DFT (LDA) predicts that NiIn2 (space group Fm-3m) has a volume of the unit cell (12 atoms) of 222.8 Å³ and a volume per atom of 18.57 Å³. DFT (r2SCAN) gives ordered Mg0.25Hg0.25Cd0.5 (space group I4/mmm) a unit-cell volume of 171.8 Å³ and a number of atoms in the cell of 8. DFT (r2SCAN) predicts that KCu8As4 (space group I4/m) has a unit cell volume (26 atoms) of 427.7 Å³ and a volume per atom of 16.45 Å³. DFT-PBEsol gives CsCl-type YCu a unit-cell volume of 40.13 Å³ and a number of atoms in the cell of 2. MS2 gives β-CuBr (space group P63mc) a unit cell volume (4 atoms) of 90.54 Å³. SevenNet-l3i5 (machine-learned potential) predicts that ZrTaMo (space group Cmmm) has a unit cell volume (12 atoms) of 225.4 Å³ and a volume per atom of 18.78 Å³. DFT-PBEsol predicts that ScVO4 (space group Cmcm) has a conventional cell volume of 311.2 Å³ and a number of formula units Z of 4. DFT (r2SCAN) gives RbCrS2O8 (space group P-3) a cell volume (Z = 1) of 165.7 Å³. DFT (r2SCAN) gives AuP (space group Imma) a volume of the conventional unit cell (8 atoms) of 182.5 Å³. r²SCAN+D3(BJ) predicts that Rb2NaLi3H6 (space group C2) has a volume of the conventional unit cell of 335.2 Å³ and a number of formula units Z of 2. SevenNet-0 (machine-learned potential) gives Sr2IrGe (space group R3m) a cell volume V (hexagonal axes, Z = 3) of 409.1 Å³. DFT (r2SCAN) predicts that Ti2IrCo (space group R-3m) has a conventional cell volume (hexagonal axes, 12 atoms) of 170.9 Å³. DFT-PBEsol gives Cu2CdSiSSe3 (space group Cm) a unit cell volume (Z = 2) of 336.6 Å³. optB88-vdW predicts that SnZr2WS8 (space group P3m1) has a conventional cell volume of 259.6 Å³ and a number of atoms in the cell of 12. r²SCAN+rVV10 predicts that Pr4AsS3 (space group Pm-3m) has a cell volume V (Z = 1) of 201.7 Å³. DFT (r2SCAN) predicts that BaPbSn (space group P3m1) has a conventional cell volume of 111.2 Å³, a number of formula units Z of 1 and a volume per atom of 37.08 Å³. DFT (r2SCAN) predicts that BaPtGe2 (space group Cmcm) has a unit cell volume of 374.1 Å³ and a number of formula units Z of 4. DFT (LDA) gives Cs2RbNa3As2 (space group R-3m) a unit cell volume (hexagonal axes) of 866.6 Å³, a number of formula units Z of 3 and a volume per atom of 36.11 Å³. DFT (r2SCAN) gives Sr2Mg3AsP7 (space group Cm) a conventional cell volume (26 atoms) of 559.4 Å³. r²SCAN+rVV10 gives IrSCl (space group P21/m) a unit cell volume of 116.6 Å³ and a number of formula units Z of 2. r²SCAN+rVV10 predicts that Ga4B2N4AsP (space group Cm) has a unit-cell volume (24 atoms) of 284.3 Å³. hybrid DFT (HSE06) gives Pb4SnS5 (space group I4/m) a unit cell volume of 523.8 Å³ and a number of atoms in the cell of 20. DFT (r2SCAN) gives RhIn3 (space group P42/mnm) a volume of the unit cell of 356.1 Å³ and a number of atoms in the cell of 16. PET-MAD-S 1.6 (machine-learned potential) predicts that AgGa6Sn (space group P4/mmm) has a unit-cell volume (Z = 1) of 150.9 Å³.